Computed values

compound & space group & case & functional & remark & result \\
\hline
Y$_{2}$Rh$_{5}$CuSi$_{2}$ & P4/mbm, No. 127 & - & r²SCAN & - & R(450 nm) 46 %; R(550 nm) 56 %; R(633 nm) 62 %; R(650 nm) 61 % \\
Sr4Pd4O11 & Pm & - & HSE & - & calculated smallest direct gap 1.12 eV; calculated E$_{g}$^SOC 0.88 eV; calculated minimum direct band gap with spin-orbit coupling 1.11 eV \\
AgFe$_{2}$Cl$_{8}$ & C2/m, No. 12 & - & r²SCAN+U+rVV10 shifted to the HSE06 gap & - & refractive index extrapolated to infinite wavelength 2.17; clamped-ion dielectric permittivity ε(∞) 4.71; index of refraction at 589 nm 2.07; Δn (long-wavelength limit) 0.435; optical birefringence at 589 nm 0.353; lowest photon energy with direct absorption coefficient α$_{dir}$ ≥ 1 μm⁻¹ 1.36 eV \\
wolframite-type GaTaO4 & P2/c & (010) surface, 16.7 Å film & GGA-PBEsol & - & surface ionization energy 7.60 eV \\
amorphous Ge46Si17Se27Te10 & - & - & r²SCAN+rVV10 & a learned potential made the glass & site-averaged Ge Born charge 0.94 e; site-averaged Se Born charge -1.89 e; site-averaged Si Born charge 1.31 e; site-averaged Te Born charge -1.32 e \\
K$_{3}$Cu$_{2}$HP$_{4}$O$_{14}$ & P$\bar{1}$, No. 2 & - & r²SCAN & - & shear elastic modulus 25.7 GPa; elastic modulus 64.7 GPa; Poisson ratio 0.26; volumetric mass density 3.05 g cm⁻³; hydrostatic bulk modulus 36.9 GPa; A^U 2.3 \\
Nb$_{4}$Mn$_{3}$Fe & Pmmm, No. 47 & +1.6% (010) biaxial strain & GGA-PBEsol & - & calculated energy band gap 0.00 eV \\
Cu$_{2}$SiSe$_{3}$ & Cmc2$_{1}$, No. 36 & - & HSE06 + spin-orbit coupling & - & intrinsic carrier concentration at 900 K 3.5e+15 cm^-3 \\
gamma-MnP$_{4}$ & - & - & r²SCAN & signs depend on the cell's orientation & electronic contribution to the Pockels coefficient r$_{33}$ -1.21 pm/V; electronic contribution to the Pockels coefficient r$_{31}$ -0.74 pm/V; electronic contribution to the Pockels coefficient r$_{53}$ -0.77 pm/V; electronic contribution to the Pockels coefficient r$_{11}$ -0.53 pm/V; electronic contribution to the Pockels coefficient r$_{23}$ -0.26 pm/V; electronic contribution to the Pockels coefficient r$_{42}$ -0.24 pm/V \\
film of LaTe(100) (Fm$\bar{3}$m) on CdSe(11$\bar{2}$0) (P6$_{3}$mc) & - & - & r²SCAN+rVV10 with HSE06 band edges & this method failed a lab check: a barrier's change between two metals on one substrate & n-type barrier height -0.32 eV; p-type barrier height 1.78 eV \\
Ba$_{2}$ZnSb$_{2}$ & Ibam, No. 72 & - & r²SCAN+rVV10 and r²SCAN & - & main Raman peak position 130 cm^-1; percent area of the most intense Raman band 35; absolute Raman scattering efficiency of the strongest line 3000 ×10⁻⁹ per cm per sr; Raman scattering efficiency integrated over the whole spectrum 8400 ×10⁻⁹ per cm per sr; mean ε$_{∞}$ 10.16 \\
P63/mmc MnBi(10-10) on F-43m TiPtSn(110) & - & - & r²SCAN+rVV10 & - & shortest interatomic distance across the interface 2.79 Å; interface dipole Δ -0.01 eV \\